Simulation summary

## MgCd2ZnS4 in P3m1, #156
PET-OMat-S (machine-learned potential) results
unit cell volume: 382.1 Å³
number of formula units Z: 2

## ZrZn3 in I4/mmm, #139
r2SCAN results
unit cell volume: 260.3 Å³
number of formula units Z: 4

## Cu2V2Se3S3 in Pm, #6
r2SCAN results
unit cell volume: 189.1 Å³
number of atoms in the cell: 10

## GaAs in P4_2/mnm, #136
r2SCAN-L results
unit cell volume: 194.3 Å³
number of formula units Z: 4

## Zn2TeSe in P-4m2, #115
Stillinger-Weber (force field) results
unit cell volume: 102.6 Å³
number of atoms in the cell: 4

## PdAuAgCu in I-4m2
HSE06 results
unit cell volume: 124.5 Å³
number of formula units Z: 2

## Sr2Ca3In2N3 in Cmmm
r2SCAN+rVV10 results
unit cell volume (20 atoms): 445.2 Å³

## Re3Si in Pm-3n, #223
MACE-MPA-0 (machine-learned potential) results
unit cell volume (Z = 2): 113.3 Å³
volume per atom: 14.16 Å³

## TbCuGe in P63mc
r2SCAN results
unit cell volume (Z = 2): 114.5 Å³

## KNdGeS4 in P2_1, #4
r2SCAN+rVV10 results
unit cell volume: 360.2 Å³
number of formula units Z: 2

## InBAsSb in P4/mmm, #123
HSE12 results
unit cell volume: 80.78 Å³
number of formula units Z: 1

## La2FeGaO6 in R-3, #148
CHGNet 0.3.0 (machine-learned potential) results
remark: not the ground state
unit cell volume (hexagonal axes): 370.1 Å³
number of atoms in the cell: 30

## RbAu3PI in P3m1, #156
SevenNet-l3i5 (machine-learned potential) results
unit cell volume: 208.0 Å³
number of formula units Z: 1
volume per atom: 34.67 Å³

## HfTiIr2Si4 in Pm, #6
PBEsol results
unit cell volume: 116.2 Å³
number of formula units Z: 1
volume per atom: 14.53 Å³

## RaSr2Bi2 in Pnma
r2SCAN+rVV10 results
unit cell volume: 852.2 Å³
number of atoms in the cell: 20

## VBr3 in R-3c, #167
r2SCAN+U results
unit cell volume (hexagonal axes, Z = 6): 622.6 Å³
volume per atom: 25.94 Å³

## SnAsSe in C2/m
r2SCAN+rVV10 results
unit cell volume (12 atoms): 336.7 Å³

## Mn4Bi2N in I4_1/amd, #141
r2SCAN results
unit cell volume (Z = 4): 597.0 Å³

## Ta2W3 in R-3m, #166
PBEsol results
unit cell volume (hexagonal axes, 15 atoms): 245.3 Å³

## Ga6P5As in P3m1, #156
GFN1-xTB (tight binding) results
unit cell volume (12 atoms): 272.8 Å³
volume per atom: 22.73 Å³

## Ti3WRu3Co in P4mm
LDA results
remark: doubtful
unit cell volume (8 atoms): 107.8 Å³

## A15 V3Au
PBEsol results
unit cell volume (Z = 2): 111.1 Å³
volume per atom: 13.89 Å³

## Ta3WS8 in Imm2
PBE+D3(BJ) results
unit cell volume (Z = 2): 444.3 Å³
volume per atom: 18.51 Å³

## Ti7PdSi8 in Pm, #6
MACE-MPA-0 (machine-learned potential) results
unit cell volume (16 atoms): 235.9 Å³